DFT results

At the r2SCAN level, AuF6Sr2 (Cmce) shows a main component V_zz of the EFG tensor at Sr of 1.75 ×10²¹ V/m², an EFG asymmetry parameter η at the Sr site of 0.81, a modulus of the strontium nuclear quadrupole coupling e²Qq/h of 12.9 MHz and a highest-frequency Sr NQR line of 2.04 MHz.
At the r2SCAN+rVV10 level, Pnnm FeSe2(001) on R-3m Ba3P2O8(0001) shows a work of separation of 0.35 J/m^2, a shortest film–substrate distance of 3.32 Å and an interface dipole barrier of 1.05 eV.